When In₅Ga₃P₄As₄ in #8 is calculated with PBEsol, the unit cell volume (32 atoms) is 787.3 Å³. We ran PET-OMAD-S (machine-learned potential) on LiBe2Ge2 in P4/nmm and found that its unit cell volume (10 atoms) is 142.0 Å³ and its volume per atom is 14.20 Å³.